Calculated properties

BiGaO2S [P4mm] by r²SCAN → shear modulus 45.4 GPa, E 120 GPa, Poisson's ratio 0.32, crystallographic density D_x 7.05 g/cm³, bulk modulus of elasticity 105 GPa, A^U 1.5
RbNp(PO4)2 [C2/m] by HSE → calculated direct gap E_g^dir 3.04 eV